crystal & space group & case & method & remark & result \\
\hline
Fe$_{6}$Co$_{4}$PdNi & #99 & - & GGA-PBEsol & - & electronic DOS in a window of about ±0.4 eV centered on the Fermi energy 0.926 states/eV per atom; spin polarisation of the electronic states near the Fermi level -64.27 %; Hill shear modulus 66.90 GPa; Hill Young's modulus E$_{H}$ 181.5 GPa; elastic constant C$_{11}$ 284.3 GPa; elastic constant C$_{12}$ 139.3 GPa \\
Li$_{2}$BaPa$_{2}$O$_{7}$ & #139 & - & r²SCAN & - & mean Bader atomic volume of lithium 3.7 Å^3; mean Bader atomic volume of barium 23.1 Å^3; mean Bader atomic volume of protactinium 15.8 Å^3; mean Bader atomic volume of oxygen 16.8 Å^3 \\
Pb$_{2}$CdSnSe$_{4}$ (11-20) & #160 & thickness t = 8.4 Å & r²SCAN & - & calculated direct gap E$_{g}$,dir 1.336 eV \\
MgAg$_{5}$Zn$_{2}$ & #139 & - & r²SCAN & - & Ag–Ag nearest-neighbor distance 2.78 Å; closest Ag–Zn contact distance 2.78 Å; closest Mg–Ag contact distance 2.78 Å \\
LaTe$_{3}$ & #63 & - & r2SCANh & - & mean atomic volume 33 Å³ per atom \\
Mg$_{2}$Pt$_{5}$ZnSi$_{2}$ & #127 & - & r²SCAN & - & EFG tensor eigenvalue V$_{zz}$ for Mg 0.92 ×10²¹ V/m²; magnesium electric field gradient (EFG) asymmetry parameter 0.99; unsigned quadrupole coupling constant (QCC) of Mg 4.44 MHz; Mg NQR frequency ν$_{NQR}$ (highest line) 1.18 MHz; EFG tensor eigenvalue V$_{zz}$ for Zn -2.18 ×10²¹ V/m²; zinc electric field gradient (EFG) asymmetry parameter 0.00 \\
Cs$_{2}$Ni$_{2}$CoSe$_{4}$ & #2 & - & HSE & - & magnetization M 0.1 Bohr magnetons per atom \\
Ba$_{2}$Ag$_{4}$SnGe$_{3}$ & #115 & - & r²SCAN & - & CIELAB lightness 72; CIE 1976 a* coordinate 11; CIELAB b* 8; CIELAB chroma C* 13 \\
WMo3S8 & P-6m2 & - & r2SCAN and r2SCAN+rVV10 & - & frequency of the highest polar LO mode 473 cm-1 \\
Rb$_{3}$Y$_{3}$PuSe$_{8}$ & #166 & - & r2SCAN+rVV10 & - & average Bader charge of Rb 0.80 e; average Bader charge of Y 1.97 e; average Bader charge of Pu 1.84 e; average Bader charge of Se -1.27 e \\
Pd2AuIn2 & P3m1 & - & PET-OMat-S (machine-learned potential) & without LO-TO splitting & ω$_{max}$(Γ) 189 cm-1 \\
V$_{2}$Fe$_{3}$Al$_{3}$ & #71 & - & r2SCAN+SOC & - & μ$_{orb}$ of V (spins ∥ a) -0.010 μB \\